orthorhombic Sr2PbO4 in Pbam
functional: a calculation of effective masses (r2SCAN on HSE06's structure, without spin-orbit coupling)
splitting between the spin-up and spin-down conduction band minima: 0.00 eV
vertical energy gap from the conduction band edge to the next band up: 1.23 eV
minimum energy spacing between the highest and second-highest valence bands near the band edge: 0.00 eV
effective hole mass m_h* along the direction of smallest mass: 2.49 m₀
m_h* along the heaviest direction: 6.90 m₀
splitting between the spin-up and spin-down valence band maxima: 0.00 eV